With r²SCAN+SOC, we obtain for Er2Ir3Ga (R-3m) a DOS within ~0.4 eV of E_F of 1.116 states/eV per atom, a maximum spin magnetic moment on a single atom of 2.810 μ_B and a max. abs. orbital moment on a single atom of 0.956 μ_B. With DFT-LDA, we obtain for RhIrSi2 (Pmn2_1) (2 + 2 superlattice) a DOS within ~0.4 eV of E_F of 0.335 states/eV per atom. With HISS, we obtain for a neutral Nb vacancy (V_{Nb}) in NbTi2Ge2 (P4/mbm) (40-atom cell) a DOS within ~0.4 eV of E_F of 0.402 states/eV per atom. Calculations on a neutral As vacancy (V_{As}) in AlZr4As (P4/mcc) (24-atom cell) with hybrid DFT (HSE06) yield a DOS within ~0.4 eV of E_F of 0.601 states/eV per atom. With MGGAC, we obtain for Sn4Si7C (P3m1) a DOS within ~0.4 eV of E_F of 0.077 states/eV per atom. With DFT (r2SCAN), we obtain for Rh6Lu2YCa3 (Cmmm) a DOS within ~0.4 eV of E_F of 0.362 states/eV per atom. With r²SCAN+SOC, we obtain for AlAg2Y3 (P4/mmm) a DOS within ~0.4 eV of E_F of 0.595 states/eV per atom. Calculations on Ni6PtPd2Mn3 (C2/m) with DFT (r2SCAN) yield a DOS within ~0.4 eV of E_F of 0.636 states/eV per atom, a spin polarisation of the electronic states near the Fermi level of -37.05 %, a maximum zone-centre vibrational frequency of the computational cell of 277.6 cm^-1, a maximum spin magnetic moment on a single atom of 3.859 μ_B and a ΔE_mix vs. P4/mmm MnPtNi2 and P4/mmm MnPdNi2 of -1.976 meV per atom. With hybrid DFT (HSE06), we obtain for a Cl dopant on a S site (Cl_{S}) (site 2 of 2) in GaY4AsS2 (P2/m) (1 in 8) a DOS within ~0.4 eV of E_F of 0.223 states/eV per atom. Calculations on a neutral N vacancy (V_{N}) (next to 6 Nb) in Nb3ZrN4 (P-6m2) (32-atom cell) with hybrid DFT (HSE06) yield a DOS within ~0.4 eV of E_F of 0.291 states/eV per atom. Calculations on a neutral Ni vacancy (V_{Ni}) (site 8 of 8) in gamma-Ni31Si12 (43-atom cell) with LDA (VWN) yield a DOS within ~0.4 eV of E_F of 0.689 states/eV per atom. Calculations on Y substituting for Pd in VPd3 (Pm-3m) (1 in 24) with HISS (remark: doubtful: the cells may be in different spin or electronic states, so their differences needn't come from the stated change) yield a DOS within ~0.4 eV of E_F of 0.314 states/eV per atom, a spin polarisation of the electronic states near the Fermi level of 6.24 %, a net spin magnetisation per cell of 18.87 μ_B and a maximum spin magnetic moment on a single atom of 2.446 μ_B. With DFT (r2SCAN), we obtain for ThCr2Si2-type Co2LaSi2 a DOS within ~0.4 eV of E_F of 0.695 states/eV per atom. With DFT (PBEsol), we obtain for Al8Mo4U (I4/mmm) a DOS within ~0.4 eV of E_F of 1.001 states/eV per atom, a spin polarisation of the electronic states near the Fermi level of 32.18 % and a maximum spin magnetic moment on a single atom of 1.686 μ_B. Calculations on Ga10PdSr2 (I4/mmm) with hybrid DFT (HSE06) (remark: doubtful) yield a DOS within ~0.4 eV of E_F of 0.223 states/eV per atom. Calculations on Pd12AuIn3 (P4/mmm) with r²SCAN+SOC yield a DOS within ~0.4 eV of E_F of 0.748 states/eV per atom.